Simulation summary

crystal & symmetry & functional & remark & result \\
\hline
CaIn₂Te₄ & I422, no. 97 & DFT-r2SCAN & - & volume of the unit cell (Z = 2) 485.1 Å³; volume per atom 34.65 Å³ \\
SbNiF6 & R-3 & DFT-PBEsol & - & volume of the unit cell (hexagonal axes) 360.1 Å³; number of atoms in the cell 24 \\
SrSi₄O₉ & P-6c2, no. 188 & DFT-PBEsol & - & volume of the unit cell 334.0 Å³; number of atoms in the cell 28 \\
FeAsP₃ & C2/c, no. 15 & r²SCAN+rVV10 & - & volume of the unit cell (Z = 8) 594.0 Å³ \\
InZrS₂ & R3m, no. 160 & DFT-r2SCAN & - & volume of the unit cell (hexagonal axes) 281.9 Å³; number of formula units Z 3 \\
SrNiSi₃ & I4mm, no. 107 & DFT-r2SCAN & - & volume of the unit cell 170.3 Å³; number of formula units Z 2 \\
CaTa₂O₆ (calcium metatantalate) & P4₂/mnm, no. 136 & PET-OMat-S (machine-learned potential) & - & volume of the unit cell (Z = 2) 232.1 Å³ \\
Ga8Se5S3 & P3m1 & r²SCAN+D3(BJ) & - & volume of the unit cell 374.8 Å³; number of atoms in the cell 16 \\
monoclinic boron trisulfide & P2₁/c, no. 14 & r²SCAN0 & - & volume of the unit cell 848.8 Å³; number of atoms in the cell 40; volume per atom 21.22 Å³ \\
Mo₄ZrN₄ & I4/m, no. 87 & DFT-HSE06 & - & volume of the unit cell 196.0 Å³; number of formula units Z 2; volume per atom 10.89 Å³ \\
CoFe & P-6m2, no. 187 & MEAM (force field) & - & volume of the unit cell (2 atoms) 22.86 Å³ \\
GeHf₂N₄ & P2₁/m, no. 11 & PET-MAD-S 1.6 (machine-learned potential) & - & volume of the unit cell (14 atoms) 205.3 Å³; volume per atom 14.67 Å³ \\
Pt4AgTiCu4 & Pmmm & TM & - & volume of the unit cell (Z = 1) 137.9 Å³ \\
MgPt₅Sb & P4/mmm, no. 123 & DFT-r2SCAN & - & volume of the unit cell (Z = 1) 118.6 Å³ \\
Ba2SmInSe5 & Cmc21 & PBE0 & - & volume of the unit cell 1107 Å³; number of formula units Z 4 \\
Ca₄Al₂Ge₂O₁₀(O₂) & P1, no. 1 & r²SCAN+rVV10 & - & volume of the unit cell (Z = 1) 216.0 Å³ \\
GaAlSb₂ & P3m1, no. 156 & PET-OMat-S (machine-learned potential) & - & volume of the unit cell 241.2 Å³; number of formula units Z 2 \\
Al₅P₂As₂N & R3m, no. 160 & HSEsol & - & volume of the unit cell (hexagonal axes) 568.5 Å³; number of formula units Z 3; volume per atom 18.95 Å³ \\
TlMnNpTe₃ & P2₁/m, no. 11 & r²SCAN+rVV10 & - & volume of the unit cell 414.0 Å³; number of formula units Z 2 \\
MnCoNiGa & I-4m2, no. 119 & DFT-r2SCAN & - & volume of the unit cell 97.04 Å³; number of atoms in the cell 8; volume per atom 12.13 Å³ \\
Li₃MnO₃ & P4₂/mnm, no. 136 & PBE+U & - & volume of the unit cell 290.6 Å³; number of atoms in the cell 28 \\
Sr₄ZnO₅ & I4/m, no. 87 & DFT-PBEsol & - & volume of the unit cell (20 atoms) 309.6 Å³; volume per atom 15.48 Å³ \\
Hf₈FeCoZn₂ & I4/mmm, no. 139 & r²SCAN+rVV10 & - & volume of the unit cell (Z = 2) 441.1 Å³ \\
Mg₄ZnTe₅ & R-3m, no. 166 & N12 & - & volume of the unit cell (hexagonal axes) 746.8 Å³; number of formula units Z 3 \\
PF₄I & P4/nmm, no. 129 & DFT (LDA) & - & volume of the unit cell 222.2 Å³; number of formula units Z 2 \\
WSn₃S₅Se₃ & Pm, no. 6 & BEEF-vdW & doubtful: it relaxed to a cell whose proportions differ from the given one's by over 8% & volume of the unit cell 316.9 Å³; number of atoms in the cell 12 \\
ZrSiC₂ & R3m, no. 160 & DFT-r2SCAN & - & volume of the unit cell (hexagonal axes, 12 atoms) 160.2 Å³ \\
Rb₂AgF₆ & C2/m, no. 12 & DFT-r2SCAN & - & volume of the unit cell (Z = 2) 296.6 Å³; volume per atom 16.48 Å³ \\
ZrTa₃Pt₂Ge₄ & P1, no. 1 & PET-OMAD-S (machine-learned potential) & - & volume of the unit cell 165.4 Å³; number of atoms in the cell 10; volume per atom 16.54 Å³ \\
Mn₅O₈ & R-3m, no. 166 & r²SCAN+U & - & volume of the unit cell (hexagonal axes) 416.9 Å³; number of atoms in the cell 39 \\
Ta₂VRh & P4/mmm, no. 123 & DFT (LDA) & - & volume of the unit cell (Z = 1) 60.19 Å³ \\
As₄S₅ (tetraarsenic pentasulfide) & P2₁, no. 4 & rVV10 & - & volume of the unit cell (18 atoms) 467.6 Å³ \\